r2SCAN+rVV10 predicts that SrGa2Br5Cl (P212121) has a density of 4.14 g/cc, a decomposition energy ΔEd (compound minus competing phases) of 5 meV atom⁻¹ and an atomization energy per atom of 3.32 eV per atom.

r2SCAN+rVV10 predicts that PuOI (P4/nmm) has a density of 8.65 g/cc, a decomposition energy ΔEd (compound minus competing phases) of -162 meV atom⁻¹ and an atomization energy per atom of 5.38 eV per atom. In experiments on PuOI (P4/nmm), the density is 8.46 g/cm³ (tetragonal, PbFCl type).

DFT (r2SCAN) predicts that Si(001) + 1 N + 3 H (structure 266717) has an energy referenced to the starting point of -0.41 eV.

DFT-PBEsol gives ZrWAlC (P6̄m2) a frequency of the lowest Γ-point optical mode (negative values denote imaginary frequencies) of 63.75 cm^-1, a ρph(300 K) in the ab plane of 55.18 μΩ cm, a ρc (phonon-limited, 300 K) of 114.8 μΩ cm and an electron mean free path λ (300 K) of 2.467 nm.

PET-OMAD-S (machine-learned potential) gives TaNbN (P4/nmm) a frequency of the lowest Γ-point optical mode (negative values denote imaginary frequencies) of 97.63 cm^-1.

DFT (r2SCAN) gives HfMoN (P3m1) (in the unit cell of HfMoC) an average DOS within approximately ±0.2 eV of the Fermi level of 0.346 states/eV per atom, an average Fermi velocity of 5.650 10⁵ m/s, a directionally averaged bare plasma frequency of 4.659 eV, an in-plane Drude plasma frequency of 4.491 eV, an intraband plasma frequency ωp (E ∥ c) of 4.978 eV and a mean ρ0 × λ over crystal directions of 13.84 10⁻¹⁶ Ω m².

BLYP predicts that ScAlN2 (R3m) (+1.6% uniaxial strain along [1-100], other dimensions held) (remark: doubtful) has a hole conductivity effective mass (directional harmonic mean) of 2.216 m0.

a calculation of effective masses (r2SCAN on HSE06's structure, without spin-orbit coupling) predicts that Cd₂ZnTeO₆ (R3) has a mean hole effective mass mh* of 4.90 m0, an electron density-of-states effective mass of 0.23 m0, a smallest principal value of the conduction-band effective mass tensor of 0.23 m0, an electron effective mass in the heaviest direction of 0.24 m0, an energy separation to the next conduction band at the CBM of 4.29 eV and a DOS effective mass md* for holes of 8.19 m0.

the Wannier-Mott model (on r2SCAN's masses and permittivity) gives bulk Janus 2H-molybdenum sulfide selenide a Wannier-Mott exciton radius of 12.6 Å and an excitonic binding energy EB from the Mott–Wannier model of 0.050 eV.

hybrid DFT (HSE06) predicts that Tl₂Se₃(PF₆)₂ (P1) has a calculated Eg (direct) of 2.61 eV and a density of 3.91 g/cc.

r2SCAN+rVV10 with independent particles and r2SCAN+rVV10's gap predicts that KMgAs (P4/nmm) has an ion-clamped dielectric constant within the independent-particle approximation (IPA) of 6.59 and a polarization-dependent absorption edge shift of 0.43 eV.

PET-OMAD-S (machine-learned potential) gives RuPtAgTi (F-43m) a volume of 15 Å^3/atom.

PW91 gives a TaWSi₄(010) slab (Cmmm) (15.9 Å thick) a workfunction of 4.3 eV.

PET-MAD-S 1.6 (machine-learned potential) predicts that gray antimony (Sb) (-2.25% biaxial strain parallel to (101̄0)) has an E(ε) − E(0) of 5.517 meV atom⁻¹ and a mean biaxial stress (tension positive) of -1.265 GPa.

PBE+D3(BJ) gives an isolated sheet of TlGaSeTe (R3m) (layer count 2) an energy of cleavage of 0.4 J m-2.

DFT (r2SCAN) gives Ti6CN6 (R-3) a ΔEf of -1.7 eV per atom.

r2SCAN+rVV10 gives CoMn₂S₂Br₂ (P4̄m2) a max. atomic moment of 4.14 μ_B, a saturation magnetization of 0.00 T and an E(lowest non-FM order) − E(FM) of -170.8 meV per magnetic atom.

r2SCAN+rVV10 predicts that BaGa₂SnSe₆ (C2/c) has a ΔEf of -0.9 eV per atom.

DFT-PBEsol predicts that rock-salt BaTe (Fm-3m) has a lattice constant a of 6.943 Å, a density of 5.258 g/cc, an average nearest-neighbor distance ⟨dNN⟩ of 3.472 Å, a smallest first-neighbour distance of barium of 3.472 Å and a longest Ba–X distance (X = first-shell neighbor) of 3.472 Å. When BaTe (Fm-3m) is measured, a = 6.986 Å (NaCl type) and the density is 5.13 g/cm³ (298 K).

r2SCAN+rVV10 gives Cs2PbNiCl6 (Fm-3m) a volume of 29 Å^3/atom.

vdW-DF gives an isolated sheet of alpha-silver(II) fluoride (layer count 2) an energy of cleavage of 0.6 J m-2.

DFT-PBEsol predicts that calcite (calcium carbonate) (P = 10 GPa) (remark: doubtful) has an electron band mass of 1.72 m0.

DFT (r2SCAN) predicts that FeNiB2 (Pmc21) (no spin) has a density of 7.34 g/cc, an atomization energy per atom of 5.63 eV per atom and a Fermi-level density of states of 0.06 per eV per atom.

PBE+rVV10L gives Ti₂PtAl (P3m1) (in the unit cell of Ti₂CuAl) a calculated band gap of 0.0 eV.

DFT-PBEsol gives magnesium metagermanate (R3̄c) a bulk elastic modulus of 106 GPa. In experiments on MgGeO3 (ilmenite, R-3), the bulk modulus is 187 GPa (powder, isothermal, K' assumed 4, cubic anvil press XRD).

DFT (r2SCAN) gives Sr₂BeGa₂Si (P6̄m2) a calculated band gap of 0.0 eV.

DFT (LDA) gives a sheet of 1T-HfS2 (P-3m1) (4 layers) an energy of cleavage of 0.2 J m-2.

DFT (r2SCAN) predicts that HgNiF6 (R-3m) has a ΔEf of -1.7 eV per atom.

PBE0@PBE predicts that Mg₂ZnPAs (P3m1) has a calculated band gap of 1.9 eV.

PET-MAD-S 1.6+D3(BJ) (machine-learned potential) gives Sc3AlN4 (R-3m) (-0.8% uniaxial strain along [0001]) a volume of 10 Å^3/atom.

DFT (r2SCAN) gives Co2TiGe (Fm-3m) a density of 8.10 g/cc, a decomposition energy ΔEd (compound minus competing phases) of -50 meV atom⁻¹, an atomization energy per atom of 5.01 eV per atom and a Fermi-level density of states of 0.20 per eV per atom.

DFT-PBE predicts that LiNi₂Al₃ (P3̄m1) has a volume of 12 Å^3/atom.